Calculated properties

When monoclinic NbWGe₂Si₂ in C2/m (biaxially strained by -1.6% in the (001) plane) is calculated with PET-MAD-S 1.6 (machine-learned potential), the E(ε) − E(0) is 9.302 meV atom⁻¹ and the average of the two in-plane principal stresses (tension taken as positive) is -6.458 GPa. We ran GGA-PBEsol on LaYScAlO6 in R3 (-0.8% biaxial strain in the (0001) plane) and found that its E(ε) − E(0) is 2.016 meV atom⁻¹ and its average of the two in-plane principal stresses (tension taken as positive) is -3.222 GPa. We ran PET-OMAD-S (machine-learned potential) on tetragonal LiBeP in P4/nmm (+1.5% strain along [001], no Poisson relaxation) and found that its E(ε) − E(0) is 0.967 meV atom⁻¹ and its stress along the uniaxial loading direction (positive for tension) is 1.621 GPa. When cubic BeCd₃S₄ in P4̄3m (biaxially strained by -0.5% in the (001) plane) is calculated with r²SCAN, the E(ε) − E(0) is 0.245 meV atom⁻¹ and the average of the two in-plane principal stresses (tension taken as positive) is -0.358 GPa. We ran MACE-MPA-0 (machine-learned potential) on orthorhombic HfZrTi₂Nb₄Ge₄ in Amm2 (under uniaxial strain of +2% in the [100] direction) and found that its E(ε) − E(0) is 5.523 meV atom⁻¹ and its stress along the uniaxial loading direction (positive for tension) is 4.797 GPa. We ran GGA-PBEsol on trigonal NaLiCdO₂ in P3m1 (biaxially strained by -1.5% in the (112̄0) plane) and found that its E(ε) − E(0) is 2.159 meV atom⁻¹ and its average of the two in-plane principal stresses (tension taken as positive) is -1.901 GPa. We ran GGA-PBEsol on monoclinic AlB₃P₄ in Cm (ε_biax = +1.6% in the (010) plane, all other strains zero) and found that its E(ε) − E(0) is 7.570 meV atom⁻¹ and its average of the two in-plane principal stresses (tension taken as positive) is 5.448 GPa. When ZnIn4N4S in R3m (+2% biaxial strain in the (0001) plane, other dimensions held) is calculated with r²SCAN, the E(ε) − E(0) is 11.83 meV atom⁻¹ and the average of the two in-plane principal stresses (tension taken as positive) is 5.562 GPa. We ran r²SCAN+D3(BJ) on triclinic Si₃GeTe₄I₄ in P1 (biaxially strained by -2.25% in the (010) plane) and found that its E(ε) − E(0) is 3.438 meV atom⁻¹ and its average of the two in-plane principal stresses (tension taken as positive) is -0.728 GPa. When InTe-II (ε_biax = +2.4% in the (111) plane, all other strains zero) is calculated with MACE-MPA-0 (machine-learned potential), the E(ε) − E(0) is 8.385 meV atom⁻¹ and the average of the two in-plane principal stresses (tension taken as positive) is 1.727 GPa. We ran SevenNet-l3i5+D3(BJ) (machine-learned potential) on rhombohedral CaSiF₆ in R3̄ (+2% strain along [0001], no Poisson relaxation) and found that its E(ε) − E(0) is 0.892 meV atom⁻¹ and its stress along the uniaxial loading direction (positive for tension) is 1.070 GPa. When monoclinic Cd₂Sn₂As₂BiSb in C2 (under uniaxial strain of +1.2% in the [100] direction) is calculated with r²SCAN, the E(ε) − E(0) is 0.661 meV atom⁻¹ and the stress along the uniaxial loading direction (positive for tension) is 0.553 GPa. When Co7Ag in P-6m2 (+2.4% uniaxial strain along [11-20]) is calculated with EAM (force field), the E(ε) − E(0) is 2.346 meV atom⁻¹ and the stress along the uniaxial loading direction (positive for tension) is 2.477 GPa. When HfO2 in Pca21 (-3% uniaxial strain along [010]) is calculated with PET-MAD-S 1.6 (machine-learned potential), the E(ε) − E(0) is 10.56 meV atom⁻¹ and the stress along the uniaxial loading direction (positive for tension) is -9.856 GPa. When chalcopyrite MgSiAs2 in I-42d (-1.5% biaxial strain in the (001) plane) is calculated with DFT-LDA, the E(ε) − E(0) is 2.252 meV atom⁻¹ and the average of the two in-plane principal stresses (tension taken as positive) is -1.056 GPa. We ran r²SCAN on SrCd2As2 in P-3m1 (+0.8% uniaxial strain along [0001]) and found that its E(ε) − E(0) is 0.300 meV atom⁻¹ and its stress along the uniaxial loading direction (positive for tension) is 0.593 GPa. We ran GGA-PBEsol on Zn2GaAl in C2/m (+2.4% biaxial strain in the (001) plane, other dimensions held) (remark: doubtful) and found that its E(ε) − E(0) is 10.03 meV atom⁻¹. We ran PBEsol+D3(BJ) on cubic BeZn₃Te₄ in P4̄3m (biaxially strained by +1.5% in the (111) plane) and found that its E(ε) − E(0) is 4.213 meV atom⁻¹ and its average of the two in-plane principal stresses (tension taken as positive) is 1.726 GPa. When triclinic Li₂CaMgBr₄Cl₂ in P1 (under uniaxial strain of -1% in the [010] direction) is calculated with PET-MAD-S 1.6+D3(BJ) (machine-learned potential), the E(ε) − E(0) is 0.276 meV atom⁻¹ and the stress along the uniaxial loading direction (positive for tension) is -0.380 GPa. When trigonal CaYZn₂Ga₂ in P3̄m1 (biaxially strained by -1% in the (0001) plane) is calculated with PET-MAD-S 1.6 (machine-learned potential), the E(ε) − E(0) is 1.856 meV atom⁻¹ and the average of the two in-plane principal stresses (tension taken as positive) is -1.431 GPa. We ran PET-OMAD-S (machine-learned potential) on tetragonal Sc₂GaN₃ in I4/mmm (biaxially strained by +2% in the (001) plane) and found that its E(ε) − E(0) is 8.542 meV atom⁻¹ and its average of the two in-plane principal stresses (tension taken as positive) is 6.030 GPa. When monoclinic BaSr₂CaTe₄ in P2/m (biaxially strained by -0.5% in the (100) plane) is calculated with rev-vdW-DF2, the E(ε) − E(0) is 0.359 meV atom⁻¹ and the average of the two in-plane principal stresses (tension taken as positive) is -0.310 GPa. We ran r²SCAN on MgZnCuInS4 in I-4 (+4.5% shear strain between [001] and [110]) and found that its E(ε) − E(0) is 5.208 meV atom⁻¹ and its shear stress τ is 1.754 GPa. When tetragonal TiSiC₂ in P4̄m2 (under uniaxial strain of +1.6% in the [100] direction) is calculated with SCAN, the E(ε) − E(0) is 2.663 meV atom⁻¹ and the stress along the uniaxial loading direction (positive for tension) is 4.759 GPa. When trigonal Hf₃Ti₂Se₉Te in P3m1 (under uniaxial strain of -4.5% in the [112̄0] direction) is calculated with r²SCAN+D3(BJ), the E(ε) − E(0) is 19.06 meV atom⁻¹ and the stress along the uniaxial loading direction (positive for tension) is -5.567 GPa. When monoclinic V₄Pd₅Pt₃ in C2 (biaxially strained by +4.5% in the (001) plane) is calculated with r²SCAN (remark: doubtful), the E(ε) − E(0) is 39.09 meV atom⁻¹. We ran SevenNet-l3i5 (machine-learned potential) on tetragonal V₂MoGe₂ in P4/mbm (biaxially strained by -1% in the (110) plane) (remark: doubtful: it relaxed to a cell whose proportions differ from the given one's by over 8%) and found that its E(ε) − E(0) is 2.367 meV atom⁻¹ and its average of the two in-plane principal stresses (tension taken as positive) is -2.560 GPa. When hexagonal CrSi₂ (biaxially strained by -1% in the (0001) plane) is calculated with r²SCAN, the E(ε) − E(0) is 3.500 meV atom⁻¹ and the average of the two in-plane principal stresses (tension taken as positive) is -4.950 GPa. We ran MACE-MPA-0 (machine-learned potential) on beta-Sn in I4₁/amd (biaxially strained by +1.6% in the (100) plane) and found that its E(ε) − E(0) is 2.578 meV atom⁻¹ and its average of the two in-plane principal stresses (tension taken as positive) is 0.819 GPa. We ran rVV10 on tetradymite-type Bi₂Te₂Se (under uniaxial strain of -1.5% in the [11̄00] direction) and found that its E(ε) − E(0) is 1.197 meV atom⁻¹ and its stress along the uniaxial loading direction (positive for tension) is -0.748 GPa. When cubic LaCu₄In in F4̄3m (biaxially strained by -2% in the (001) plane) is calculated with GGA-PBEsol, the E(ε) − E(0) is 5.610 meV atom⁻¹ and the average of the two in-plane principal stresses (tension taken as positive) is -2.869 GPa. When rhombohedral HfSnPtSe₆ in R3 (biaxially strained by -2.4% in the (0001) plane) is calculated with vdW-DF3-opt2, the E(ε) − E(0) is 10.19 meV atom⁻¹ and the average of the two in-plane principal stresses (tension taken as positive) is -2.637 GPa.